We ran r2SCAN on Zn3Ga7Ge3N13 [P6_3, no. 173] and found that its total spin moment is 0.00 μB per formula unit.
When Pt3Fe [R-3m, no. 166] is calculated with optB86b-vdW (remark: another spin order may be lower), the total spin moment is 3.47 μB per formula unit.
We ran WC on ZrCo5 [P6/mmm] and found that its total spin moment is 6.30 μB per formula unit.
When Sc2TiSbO6 [R3] is calculated with PBEsol (remark: another spin order may be lower), the total spin moment is 0.99 μB per formula unit.
When orthorhombic yttrium chromite is calculated with r²SCAN+U, the total spin moment is 0.00 μB per formula unit.
We ran optB86b-vdW on ZnAl2 [Cmcm] and found that its total spin moment is 0.00 μB per formula unit.
When KTlCoWO6 [Imm2, no. 44] is calculated with r²SCAN+U, the total spin moment is 0.00 μB per formula unit.
When Ta2NbTiS8 [Pmm2] is calculated with r²SCAN+SOC (remark: another spin order may be lower), the total spin moment is 0.83 μB per formula unit.
When RhCo7 [P-6m2, no. 187] is calculated with r2SCAN, the total spin moment is 13.42 μB per formula unit.
We ran LDA on MgCrPBr [Pmm2, no. 25] (remark: another spin order may be lower) and found that its total spin moment is 4.0 μB per formula unit.
When NiHfF6 [Fm-3m, no. 225] is calculated with LDA (remark: other calculations of this phase find no net moment), the total spin moment is 2.0 μB per formula unit.
We ran r2SCAN on Li3BrCl2 [P-3m1, no. 164] and found that its total spin moment is 0.00 μB per formula unit.
When Ni4Rh3 [I4/mmm, no. 139] is calculated with r2SCAN, the total spin moment is 5.99 μB per formula unit.
We ran PBE on Gd3Ni [Pnma] and found that its total spin moment is 0.00 μB per formula unit.
When CaYMn2O6 [Pmn2_1, no. 31] is calculated with r²SCAN+U, the total spin moment is 7.0 μB per formula unit.
We ran r²SCAN+rVV10 on BiThTe [Immm, no. 71] and found that its total spin moment is 0.00 μB per formula unit.